Simulation summary

Q: What does r²SCAN+rVV10 with HSE06 band edges give for CuGaSe2 (110) covered by ZnGeP2 (110)?
A: The VBO (film relative to the substrate) is -0.0286 eV and the CBO (film relative to the substrate) is 0.475 eV.

Task: estimate the DFT (r2SCAN) result for LaRhCuGaSn (P4/nmm).
Answer: DOS at the Fermi level (SOC included) 0.45 per eV per atom